Calculated properties

formula  space group  method  density of states N(E) averaged over approximately E_F ± 0.2 eV [states/eV per atom]  ⟨v_F⟩ [10⁵ m/s]  spin polarisation in the vicinity of the Fermi level [%]  maximum spin magnetic moment on a single atom [Bohr magnetons]
Os3Ge  Pm-3m  MVS  0.670  4.521  -57.54  1.106